r²SCAN run on Zr5Ge2Te2 in Cmce finished: unit cell volume (36 atoms) = 771.5 Å³, volume per atom = 21.43 Å³
r²SCAN run on Si2BAs in I-42d finished: unit cell volume (Z = 4) = 259.7 Å³